Simulation summary

## ordered ZnS0.8Se0.2 in I-4, no. 82
DFT (LDA) results
conventional cell volume (20 atoms): 385.8 Å³

## FeB-type TiSi in Pnma
DFT-PBEsol results
conventional cell volume: 116.0 Å³
number of formula units Z: 4

## InGeS3 in P-31m
r2SCAN+D3(BJ) results
conventional cell volume: 224.0 Å³
number of formula units Z: 2

## bcc tantalum metal
DFT-PBEsol results
conventional cell volume (2 atoms): 35.35 Å³

## As2BiIn4N in Cm, no. 8
DFT-r2SCAN results
conventional cell volume (Z = 2): 433.3 Å³

## Cu3TaS2Te2 in Cmm2
DFT-r2SCAN results
conventional cell volume: 376.9 Å³
number of formula units Z: 2

## cesium hydrogen sulfide in P21/m, no. 11
vdW-DF2 results
conventional cell volume: 194.2 Å³
number of formula units Z: 2

## Ag3Sc3Se2Te4 in C2/m, no. 12
SCAN+rVV10 results
conventional cell volume (24 atoms): 585.7 Å³